BCl3 (space group P6_3/m) was studied in optB86b-vdW, where its lattice energy (E_latt) equals 56.4 kJ/mol.